Within DFT (r2SCAN), SrAu$_3$Zn$_2$ [P6/mmm] is found to have an out-of-plane (c-axis) ρλ product of 7.293 10⁻¹⁶ Ω m².

CmCH [C2/m] was studied in DFT (r2SCAN), where its formation energy per atom equals -0.47 eV/atom.

Ca$_2$InPN$_4$ [Pmn2$_1$] was studied in DFT (r2SCAN) (remark: without LO-TO splitting), where its ω$_{max}$(Γ) equals 932 1/cm.

CuAu$_4$Ge [C2/m] was studied in DFT (r2SCAN), where its zz component of the Cu electric-field-gradient tensor in its principal axis system equals -2.27 ×10²¹ V/m², its asymmetry parameter η of the Cu EFG tensor equals 0.91, its abs(C$_Q$) for Cu equals 12.1 MHz, its maximum copper nuclear quadrupole resonance (NQR) frequency equals 6.82 MHz, its zz component of the Ge electric-field-gradient tensor in its principal axis system equals 7.05 ×10²¹ V/m² and its asymmetry parameter η of the Ge EFG tensor equals 0.37.

A15 V$_3$Ir was studied in DFT (r2SCAN), where its electron-phonon resistivity at 300 K equals 17.0 μΩ cm.

Ce3Pd3Bi4 [I-43d] was studied in r2SCAN+rVV10, where its formation energy per atom equals -0.89 eV/atom.

rubidium cadmium trichloride (RbCdCl$_3$) [Pnma] (at 300 K) was studied in r2SCAN+rVV10, where its phonon thermal conductivity along the a axis equals 0.71 W/(m K), its b-axis lattice thermal conductivity equals 1.3 W/(m K) and its lattice thermal conductivity κ$_l$ in the c direction equals 0.68 W/(m K).

Within r2SCAN + spin-orbit coupling, HfNF [P2$_1$/c] is found to have a SOC-induced valence-band spin splitting of 0.00 meV, a valence-band linear Rashba/Dresselhaus spin-splitting coefficient of 0.00 eV Å, a SOC-induced conduction-band spin splitting of 0.00 meV and a conduction band spin splitting parameter α$_c$ of 0.00 eV Å.

Within HSE06 + spin-orbit coupling, Cd0.3125Mg0.6875S0.625Te0.375/Hg0.5625Zn0.4375Se on Hg0.5625Zn0.4375Se(001) is found to have a conduction-band edge of Hg$_{0.5625}$Zn$_{0.4375}$Se above that of Cd$_{0.3125}$Mg$_{0.6875}$S$_{0.625}$Te$_{0.375}$ of -1.334 eV, a valence-band edge of Cd$_{0.3125}$Mg$_{0.6875}$S$_{0.625}$Te$_{0.375}$ above that of Hg$_{0.5625}$Zn$_{0.4375}$Se of -0.183 eV, a theoretical bandgap of Cd$_{0.3125}$Mg$_{0.6875}$S$_{0.625}$Te$_{0.375}$ of 2.209 eV and a theoretical bandgap of Hg$_{0.5625}$Zn$_{0.4375}$Se of 0.692 eV.

Within r2SCAN+rVV10, a (0001)-oriented Mg$_4$W$_3$Mo$_2$N$_{10}$H$_2$ surface [P6$_3$/mmc] is found to have a surface electron affinity χ from a semilocal functional of 0.79 eV.

NiCN2 [P63/mmc] was studied in r2SCAN and HSE06, where its ω$_{LO}$,max equals 2218 1/cm.

Within hybrid DFT (HSE06), CdHg$_2$ZnTe$_4$ [Amm2] is found to have a formation energy per atom of -0.43 eV/atom.

Ag2ZnSnTe3S [Cm] was studied in r2SCAN+rVV10, where its average partial charge on silver by Bader partitioning equals 0.22 e, its average partial charge on zinc by Bader partitioning equals 0.69 e, its average partial charge on tin by Bader partitioning equals 1.00 e, its average partial charge on tellurium by Bader partitioning equals -0.42 e and its average partial charge on sulfur by Bader partitioning equals -0.84 e.

Within DFT (r2SCAN), LaAuGa [P-6m2] is found to have a N(E$_F$) with SOC of 0.45 per eV per atom.

Sc$_2$AgF$_8$ [C2/m] was studied in DFT (PBEsol), where its Debye temperature from elastic constants equals 394.6 K.

Within r2SCAN+rVV10, the Y$_2$MoO$_6$ (010) [C2/c]/Cu$_3$VSe$_4$ (110) [P-43m] interface is found to have a W$_{sep}$ of 0.81 J/m2, a minimum atom–atom distance between film and substrate of 1.82 angstrom and an interface dipole Δ of 0.36 eV.